Calculated properties

According to r²SCAN, Sc4Bi3Se (space group Cmmm) has a longest center-to-vertex distance in the Sc coordination polyhedron of 3.016 Å. According to r²SCAN, LaYScGaC (space group Pmmm) (-0.8% biaxial strain in the (001) plane) has a longest center-to-vertex distance in the Sc coordination polyhedron of 2.252 Å and a strain component in the direction normal to (001) of 0.426 %. At the HSE level, Sn2BiScSe2S3 (space group Cm) (+1.2% biaxial strain in the (001) plane) shows a longest center-to-vertex distance in the Sc coordination polyhedron of 2.908 Å.